| compound | symmetry | functional | ε′(633 nm) | absorptive part ε$_{2}$ of the complex permittivity for 633 nm light |
|---|---|---|---|---|
| Hf$_{2}$ZrZn$_{6}$ | #191 | r2SCAN meta-GGA | -0.68 | 15 |
| CaRhIrGa$_{2}$ | #119 | r2SCAN meta-GGA | -2.1 | 18 |
| Hf$_{2}$Co$_{3}$Si$_{4}$ | #64 | r2SCAN meta-GGA | 2.6 | 16 |
| Sc$_{5}$CoRu$_{4}$ | #123 | r2SCAN meta-GGA | 3.8 | 9.2 |
| ZrTiSbAs | #164 | r2SCAN meta-GGA | 3.1 | 19 |
| Hf$_{3}$Ir$_{2}$Sn$_{3}$ | #189 | r2SCAN meta-GGA | 1.3 | 26 |
| Ba$_{6}$O$_{5}$F | #12 | r2SCAN meta-GGA | 1.4 | 0.19 |
| Hf$_{2}$IrGa$_{2}$ | #128 | r2SCAN meta-GGA | 8.3 | 23 |
| CaCuGa | #44 | r2SCAN meta-GGA | -6.4 | 18 |
| LaRhGeF | #129 | r2SCAN meta-GGA | 2.9 | 17 |
| HoPtAl | #62 | r2SCAN meta-GGA | -3.1 | 15 |
| Sr$_{2}$Ag$_{3}$GaSn$_{4}$ | #115 | r2SCAN meta-GGA | 0.99 | 20 |
| Mg$_{6}$Rh | #63 | r2SCAN meta-GGA | -12 | 15 |
| Sc$_{4}$RhPd$_{2}$Ag | #166 | r2SCAN meta-GGA | -3.9 | 7.6 |
| Hf$_{5}$AuSb$_{3}$ | #193 | r2SCAN meta-GGA | 0.93 | 21 |
| Pd5Au5Zn2 | C2/m | r2SCAN meta-GGA | -7.5 | 15 |